Simulation summary

At the DFT-r2SCAN level, Ba2LaInO5 in Cmc21 shows a Ba 5p electron count per atom (filled states) of 5.9, a VBM-referenced center of mass of the occupied Ba 5p partial DOS of -10.63 eV, a La 5d electron count per atom (filled states) of 1.3, a VBM-referenced center of mass of the occupied La 5d partial DOS of -1.67 eV, a La 4f electron count per atom (filled states) of 0.3 and a VBM-referenced center of mass of the occupied La 4f partial DOS of -0.78 eV.
According to r2SCAN+rVV10, C2H6K3O8P in P-1 has a K 3p electron count per atom (filled states) of 6.0, a VBM-referenced center of mass of the occupied K 3p partial DOS of -11.08 eV, a H 1s electron count per atom (filled states) of 0.5, a VBM-referenced center of mass of the occupied H 1s partial DOS of -5.65 eV, a C 2p electron count per atom (filled states) of 2.2 and a VBM-referenced center of mass of the occupied C 2p partial DOS of -5.21 eV.
According to r2SCAN+rVV10, CsAg₂AuTe₂ in C2/m, #12 has a Cs 5p electron count per atom (filled states) of 6.0, a VBM-referenced center of mass of the occupied Cs 5p partial DOS of -9.18 eV, an Ag 4d electron count per atom (filled states) of 9.9, a VBM-referenced center of mass of the occupied Ag 4d partial DOS of -4.35 eV, an Au 5d electron count per atom (filled states) of 9.8 and a VBM-referenced center of mass of the occupied Au 5d partial DOS of -4.06 eV.
According to DFT-r2SCAN, SrMnNiP₂ in I4̄m2, #119 has a Mn 3d electron count per atom (filled states) of 5.7, a Mn 3d-band center vs. E_F (occupied states) of -3.13 eV, a Ni 3d electron count per atom (filled states) of 8.9, a Ni 3d-band center vs. E_F (occupied states) of -2.19 eV, a P 3p electron count per atom (filled states) of 4.2 and a P 3p-band center vs. E_F (occupied states) of -3.86 eV.
At the r2SCAN+rVV10 level, RbLi₂NbS₄ in I4̄2m, #121 shows a Rb 4p electron count per atom (filled states) of 6.0, a VBM-referenced center of mass of the occupied Rb 4p partial DOS of -9.24 eV, a Nb 4d electron count per atom (filled states) of 3.8, a S 3p electron count per atom (filled states) of 4.8 and a VBM-referenced center of mass of the occupied S 3p partial DOS of -1.47 eV.
According to DFT-r2SCAN, La3RhIr2Sn3 in P-62m has a La 5d electron count per atom (filled states) of 2.2, a La 5d-band center vs. E_F (occupied states) of -2.54 eV, a La 4f electron count per atom (filled states) of 0.2, a La 4f-band center vs. E_F (occupied states) of -1.70 eV, a Rh 4d electron count per atom (filled states) of 8.4 and a Rh 4d-band center vs. E_F (occupied states) of -2.34 eV.
According to r2SCAN+U, NaEuCu₂F₈ in I422, #97 has a Eu 5d electron count per atom (filled states) of 0.9, a VBM-referenced center of mass of the occupied Eu 5d partial DOS of -3.51 eV, a Eu 4f electron count per atom (filled states) of 6.1, a VBM-referenced center of mass of the occupied Eu 4f partial DOS of -0.54 eV, a Cu 3d electron count per atom (filled states) of 9.1 and a VBM-referenced center of mass of the occupied Cu 3d partial DOS of -2.79 eV.
According to DFT-r2SCAN, Gd2Ge2O7 in P41212 has a Gd 5d electron count per atom (filled states) of 1.1, a VBM-referenced center of mass of the occupied Gd 5d partial DOS of -2.32 eV, a Gd 4f electron count per atom (filled states) of 7.1, a VBM-referenced center of mass of the occupied Gd 4f partial DOS of -1.81 eV, a Ge 4s electron count per atom (filled states) of 0.6 and a VBM-referenced center of mass of the occupied Ge 4s partial DOS of -6.62 eV.
According to DFT-r2SCAN, La5PdAg2 in Pbam has a La 5d electron count per atom (filled states) of 2.3, a La 5d-band center vs. E_F (occupied states) of -1.39 eV, a La 4f electron count per atom (filled states) of 0.1, a La 4f-band center vs. E_F (occupied states) of -1.42 eV, a Pd 4d electron count per atom (filled states) of 9.1 and a Pd 4d-band center vs. E_F (occupied states) of -3.64 eV.
According to r2SCAN+rVV10, Sn6TeSe3S2 in C2/m has a Sn 5s electron count per atom (filled states) of 1.8, a Sn 5s-band center vs. E_F (occupied states) of -6.39 eV, a Sn 5p electron count per atom (filled states) of 1.8, a Te 5s electron count per atom (filled states) of 1.8, a Te 5s-band center vs. E_F (occupied states) of -11.63 eV and a Te 5p electron count per atom (filled states) of 4.3.
At the DFT-r2SCAN level, CoPt₃ in P4/mmm, #123 shows a Co 3d electron count per atom (filled states) of 7.6, a Co 3d-band center vs. E_F (occupied states) of -2.82 eV, a Pt 5d electron count per atom (filled states) of 9.0 and a Pt 5d-band center vs. E_F (occupied states) of -3.43 eV.
According to DFT-r2SCAN, Y8RhGa3 in P63mc has an Y 4d electron count per atom (filled states) of 2.0, an Y 4d-band center vs. E_F (occupied states) of -1.67 eV, a Rh 4d electron count per atom (filled states) of 8.3, a Rh 4d-band center vs. E_F (occupied states) of -2.81 eV, a Ga 4s electron count per atom (filled states) of 1.2 and a Ga 4s-band center vs. E_F (occupied states) of -6.38 eV.
According to DFT-r2SCAN, Mg₂RhIn in P4/mmm, #123 has a Rh 4d electron count per atom (filled states) of 8.9, a Rh 4d-band center vs. E_F (occupied states) of -2.03 eV, an In 5s electron count per atom (filled states) of 1.4, an In 5s-band center vs. E_F (occupied states) of -5.52 eV, an In 5p electron count per atom (filled states) of 2.7 and an In 5p-band center vs. E_F (occupied states) of -3.09 eV.
At the DFT-r2SCAN level, Ce₂Re₃Si₅ in P4/mnc, #128 shows a Si 3p electron count per atom (filled states) of 2.6 and a Si 3p-band center vs. E_F (occupied states) of -3.82 eV.
At the r2SCAN+rVV10 level, CdS₂O₆F₂ in P3̄, #147 shows a Cd 4d electron count per atom (filled states) of 10, a VBM-referenced center of mass of the occupied Cd 4d partial DOS of -5.61 eV, a S 3p electron count per atom (filled states) of 1.3, a VBM-referenced center of mass of the occupied S 3p partial DOS of -6.16 eV, an O 2p electron count per atom (filled states) of 4.9 and a VBM-referenced center of mass of the occupied O 2p partial DOS of -2.83 eV.
According to r2SCAN+U, CrZrF6 in I4/mmm has a Cr 3d electron count per atom (filled states) of 4.2, a VBM-referenced center of mass of the occupied Cr 3d partial DOS of -1.82 eV, a Zr 4d electron count per atom (filled states) of 1.5, a VBM-referenced center of mass of the occupied Zr 4d partial DOS of -7.43 eV, a F 2p electron count per atom (filled states) of 5.6 and a VBM-referenced center of mass of the occupied F 2p partial DOS of -6.47 eV.
According to DFT-r2SCAN, V₂CrRh₅ in Pbam, #55 has a V 3d electron count per atom (filled states) of 3.8, a V 3d-band center vs. E_F (occupied states) of -2.44 eV, a Cr 3d electron count per atom (filled states) of 4.9, a Cr 3d-band center vs. E_F (occupied states) of -2.18 eV, a Rh 4d electron count per atom (filled states) of 8.2 and a Rh 4d-band center vs. E_F (occupied states) of -3.24 eV.
According to r2SCAN+rVV10, K₂UOSe₃ in Immm, #71 has an O 2p electron count per atom (filled states) of 4.4, a VBM-referenced center of mass of the occupied O 2p partial DOS of -4.33 eV, a Se 4p electron count per atom (filled states) of 4.6 and a VBM-referenced center of mass of the occupied Se 4p partial DOS of -1.41 eV.
At the DFT-r2SCAN level, RhBiSb in P2₁/c, #14 shows a Rh 4d electron count per atom (filled states) of 8.4, a Rh 4d-band center vs. E_F (occupied states) of -2.74 eV, a Bi 6s electron count per atom (filled states) of 1.8, a Bi 6s-band center vs. E_F (occupied states) of -10.96 eV, a Bi 6p electron count per atom (filled states) of 3.1 and a Bi 6p-band center vs. E_F (occupied states) of -2.84 eV.
According to r2SCAN+rVV10, C₃H₁₄F₅N in P1̄, #2 has a C 2p electron count per atom (filled states) of 3.2, a VBM-referenced center of mass of the occupied C 2p partial DOS of -2.02 eV, a H 1s electron count per atom (filled states) of 0.6, a VBM-referenced center of mass of the occupied H 1s partial DOS of -3.60 eV, a N 2p electron count per atom (filled states) of 3.8 and a VBM-referenced center of mass of the occupied N 2p partial DOS of -5.28 eV.
At the DFT-r2SCAN level, Y₂CoIrB₂N₂ in P4̄m2, #115 shows an Y 4d electron count per atom (filled states) of 1.6, an Y 4d-band center vs. E_F (occupied states) of -3.95 eV, a Co 3d electron count per atom (filled states) of 7.9, a Co 3d-band center vs. E_F (occupied states) of -1.70 eV, an Ir 5d electron count per atom (filled states) of 7.8 and an Ir 5d-band center vs. E_F (occupied states) of -3.92 eV.
According to r2SCAN+rVV10, Cs₂Cu₂ZrSe₄ in C222, #21 has a Cs 5p electron count per atom (filled states) of 6.0, a VBM-referenced center of mass of the occupied Cs 5p partial DOS of -8.58 eV, a Cu 3d electron count per atom (filled states) of 9.8, a VBM-referenced center of mass of the occupied Cu 3d partial DOS of -1.57 eV, a Zr 4d electron count per atom (filled states) of 3.0 and a Se 4p electron count per atom (filled states) of 4.8.
At the r2SCAN+rVV10 level, TaTe₃ in Cmcm, #63 shows a Ta 5d electron count per atom (filled states) of 4.1, a Ta 5d-band center vs. E_F (occupied states) of -2.70 eV, a Te 5s electron count per atom (filled states) of 1.8, a Te 5s-band center vs. E_F (occupied states) of -11.30 eV, a Te 5p electron count per atom (filled states) of 4.1 and a Te 5p-band center vs. E_F (occupied states) of -3.04 eV.
According to r2SCAN+U, Mn₁₅SnO₂₄ in R3̄, #148 has a Mn 3d electron count per atom (filled states) of 4.9, a Mn 3d-band center vs. E_F (occupied states) of -4.51 eV, a Sn 5s electron count per atom (filled states) of 0.6, a Sn 5s-band center vs. E_F (occupied states) of -8.52 eV, a Sn 5p electron count per atom (filled states) of 0.9 and a Sn 5p-band center vs. E_F (occupied states) of -6.25 eV.